First-principles data

Within r2SCAN, SnB2O3Cl2 (P31m) is found to have a mean electron mass of 0.72 electron masses. Within r2SCAN, Zn3AsP (P21/m) is found to have a mean electron mass of 0.19 electron masses. AgCd2IO6 (R3) was studied in r2SCAN, where its mean electron mass equals 0.25 electron masses. Within r2SCAN+U+rVV10, Tl2MnBr4Cl2 (I4/mmm) is found to have a mean electron mass of 0.88 electron masses. Within r2SCAN, YSc6InN8 (C2/m) (biaxially strained by +3% in the (001) plane, cell otherwise fixed) is found to have a mean electron mass of 0.33 electron masses. Within LDA+U, MgZnCdSe3 (P1) is found to have a mean electron mass of 0.12 electron masses. lanthanum dioxycarbonate (Cmcm) was studied in r2SCAN, where its mean electron mass equals 1.50 electron masses. NaScS2 (P3m1) was studied in r2SCAN, where its mean electron mass equals 0.85 electron masses. Ge4OF6 (R3) was studied in rev-vdW-DF2, where its mean electron mass equals 2.04 electron masses. Within r2SCAN+rVV10, C8H10N2 (P21/c) is found to have a mean electron mass of 1.90 electron masses. Within r2SCAN, FrK2Ag3Sb2 (R-3m) is found to have a mean electron mass of 0.27 electron masses. Within r2SCAN+U, KFe2Al3Si2O10(OH)2 (P1) is found to have a mean electron mass of 0.83 electron masses.